Simulation summary

[r2SCAN] Li4Al3Ti3Nb5O25 (Cm): net magnetic moment = 0.00 μB/atom
[r2SCAN+rVV10 shifted to the HSE06 gap] Cs2SrCaAs2 (P-4m2): refractive index at 589 nm (across c) = 2.76, refractive index at 589 nm (along c) = 2.79
[r2SCAN] Zr0.75Nb0.25O2 (P21/c), random alloy: formation energy = -3.47 eV/atom
[r2SCAN+rVV10] Mo2CrN (P63/mmc): net magnetic moment = 0.66 μB/atom
[r2SCAN] NaBeN (Cmce): electron mass (along a) = 0.24 m_e, electron mass (along b) = 0.49 m_e, electron mass (along c) = 0.50 m_e
[r2SCAN+rVV10] Na2BaGeTe4 (I-42m): electrons per atom (filled shells, Ba 5p) = 6.0, band centre from the valence band top (filled shells, Ba 5p) = -13.46 eV, electrons per atom (filled shells, Ge 4s) = 1.4, band centre from the valence band top (filled shells, Ge 4s) = -9.25 eV, electrons per atom (filled shells, Ge 4p) = 2.5, electrons per atom (filled shells, Te 5s) = 1.8
[r2SCAN] Mn2Al5Ge5 (Cmcm): largest spin moment within a sphere = 2.98 μB, best other order less best altermagnet = -185 meV per magnetic atom
[r2SCAN] CaCu (P63/mmc), lattice parameters set to SrCu values: elastic constant C33 = 8.72 GPa, elastic constant C44 = 3.66 GPa, Poisson's ratio (Hill average) = 0.177, longitudinal speed of sound in a polycrystal = 2.768 km/s, transverse speed of sound in a polycrystal = 1.734 km/s, elastic Debye temperature = 180.7 K
[r2SCAN] amorphous 46.6SiO2–22.7Al2O3–30.7CaO (mol%) (remark: a learned potential made the glass): static dielectric constant = 7.197
[HSE06] Sr2InTaO6 (C2/m), (11-1) facet, terminated by Sr1.5O1.5 (out of Sr2O2), with O beneath, from the bulk band edges: surface ionization energy = 5.35 eV
[DD-RSH-CAM] Sr5SeS4 (C2/m), selenium vacancy (V_Se) (remark: further charges may be stable): transition level above valence band (+2/+1) = 2.09 eV, transition level below conduction band (+2/+1) = 1.98 eV, transition level above valence band (+1/0) = 3.26 eV, transition level below conduction band (+1/0) = 0.81 eV
[r2SCAN+rVV10] K2EuI4 (Pbam): magnetisation = 0.27 T
[r2SCAN+rVV10] Na4Bi3VSe8 (R-3m): magnetisation = 0.058 T
[r2SCAN] Sr2PtAgN (P4/mmm): field gradient Vzz (Sr) = -9.87 ×10²¹ V/m², field gradient's asymmetry (Sr) = 0.12, quadrupole coupling size (Sr) = 72.8 MHz, highest NQR line (Sr) = 12.1 MHz, field gradient Vzz (Ag) = -5.41 ×10²¹ V/m², field gradient's asymmetry (Ag) = 0.00
[vdW-DF2] C8H2Cl4O4 (C2/m): computed band gap = 3.37 eV
[HSE06] HfTi3O8 (Immm), uniaxial strain ∥ [100]: +1.6%, transverse dimensions constant: mean distance to the nearest neighbour = 1.968 Å, shortest distance from O to its first shell of neighbours = 1.943 Å, longest distance from O to its first shell of neighbours = 2.079 Å
[RPA+ on HSE06's orbitals] orthorhombic Si2N2O, Ag_i diffusion, q=0, unpaired electrons: 1 (remark: The program warned of lost_moment; this method missed its lab check): migration barrier (along [0 0 1]) = 0.50 eV
[r2SCAN+U] Cu2MgO4 (I41/amd), NSP calculation: formation energy = -1.23 eV/atom
[r2SCAN] Zr2Zn3Al3 (Pmmm): states at the Fermi level = 0.28 per eV per atom
[r2SCAN] Mg8Ag4Cd (I4/mmm): density = 4.65 g/cm³, energy above competing phases = 79 meV/atom, cohesive energy = 2.10 eV/atom, states at Fermi level = 0.22 per eV per atom
[HSE06] L10 VPt, -1% strain applied along the [001] axis: lowest optical phonon at the zone centre (negative if imaginary) = 180.1 cm⁻¹
[r2SCAN with HSE06 band edges] ZnGa2Se4 (P-42m), interstitial gallium (Ga_i), growth conditions giving the lowest defect formation energy (remark: further charges may be stable): formation energy with Fermi level at valence band top (charge +1) = 1.06 eV
[r2SCAN+rVV10] Y5Sb4S (I4/m): volume = 27.9 Å³/atom
[r2SCAN+rVV10 shifted to the HSE06 gap] BiCuSnSe3 (P21/m): computed onset above band gap = 0.26 eV, onset of direct absorption at 10 per μm = 1.59 eV, direct absorption at 589 nm = 59 per μm, efficiency of an ideal solar cell 0.5 μm thick by direct absorption = 25.6 %
[r2SCAN+rVV10] Tl3Ce3TiS8 (R-3m): magnetisation = 0.030 T, spin polarisation at Fermi level = 38 %
[r2SCAN] V5Al2C3 (R-3m): vibrational free energy (50 K) = 73 meV/atom, vibrational free energy (100 K) = 73 meV/atom, vibrational free energy (200 K) = 67 meV/atom, vibrational free energy (298 K) = 54 meV/atom, vibrational free energy (600 K) = -19 meV/atom, vibrational free energy (1000 K) = -172 meV/atom
[r2SCAN] YIr2Sn2 (P4/nmm): formation energy = -0.58 eV/atom
[PBEsol+DMFT] MnIr2Al3 (P4/mmm), -1.2% equibiaxial strain in (110): largest lasting moment of a d shell in the paramagnet = 1.566 μB, largest instantaneous moment of a d shell = 2.328 μB, mass enhancement of the quasiparticles = 2.858
[optB86b-vdW] TaNbO2Br4I2 (Cm), +0.8% strain applied along the [001] axis: computed band gap = 0.92 eV
[r2SCAN+rVV10] Nb2CTeSe (P3m1): states at Fermi level with spin-orbit coupling = 0.17 per eV per atom
[r2SCAN] Zr10CrSb4As (I422): bulk modulus = 117 GPa
[r2SCAN shifted to the HSE06 gap] Be2(BO3)Cl (R-3c): refractive index at long wavelengths = 1.58, electronic permittivity = 2.50, refractive index at 589 nm = 1.59, birefringence at long wavelengths = 0.025, birefringence at 589 nm = 0.027, Abbe number = 69